Calculated properties

Ni₂Pt₅Si [No. 55]
functional: r²SCAN
total magnetic moment: 0.00 μB/formula unit

Hg₄CdS₅ [No. 160]
functional: HSE06+D3
magnetic moment per formula unit: 0.00 μB

Mn₇O₈ [No. 225]
functional: PBE+U
total magnetic moment per formula unit: 3.0 μB

Mg₂PdCd [No. 225]
functional: r²SCAN
magnetic moment per formula unit: 0.00 μB

BaZnOS [No. 63]
functional: r²SCAN+rVV10
net moment m per formula unit: 0.00 μB

Y₂Rh₃Ga [No. 166]
functional: r²SCAN
magnetic moment per formula unit: 0.00 μB

Na₂CdCl₄ [No. 55]
functional: r²SCAN
total spin moment: 0.00 μB per formula unit

Ba₅Al₅Sn [No. 187]
functional: r²SCAN
net moment: 0.00 μB/formula unit

SrNb₂O₆ [No. 200]
functional: r²SCAN+rVV10
total magnetic moment: 0.00 μB/formula unit

NdNiAuSi₃ [No. 187]
functional: PBE
remark: another spin order may be lower
net moment m per formula unit: 3.31 μB

GaAl₂N₃ [No. 8]
functional: r²SCAN
total magnetization: 0.00 μB per formula unit

LaAgV₂O₆ [No. 123]
functional: PBEsol
remark: another spin order may be lower
total magnetic moment: 1.56 μB/formula unit

Rb₂HgPdF₆ [No. 14]
functional: r²SCAN
magnetic moment: 0.00 μB per formula unit

PdSb [No. 221]
functional: r²SCAN
net magnetic moment: 0.00 μB per formula unit

Mg₈Cd₁₅ZnS₂₄ [No. 1]
functional: r²SCANh
magnetic moment per formula unit: 0.00 μB

Ge3As2Te6 [R-3m]
functional: r²SCAN+D4
total spin moment per formula unit: 0.00 μB

LiNbWO₆ [No. 1]
functional: r²SCANh
net moment: 0.00 μB/formula unit

Hf6O9N2 [Cm]
functional: PBE
magnetic moment: 0.00 μB per formula unit

Pr₂BC₂ [No. 139]
functional: r²SCAN
remark: 4f moments left out
magnetic moment: 0.00 μB/formula unit

GeO₂ [No. 227]
functional: r²SCAN
total spin moment: 0.00 μB per formula unit

V₆SnSi [No. 200]
functional: PBE
total spin moment: 0.00 μB/formula unit

MgAl₂GeO₆ [No. 148]
functional: r²SCAN
magnetic moment per formula unit: 0.00 μB

La2In2I [P63/mmc]
functional: r²SCAN+rVV10
magnetic moment: 0.00 μB/formula unit

ReCuAl2 [I-4m2]
functional: r²SCAN
magnetic moment: 0.00 μB/formula unit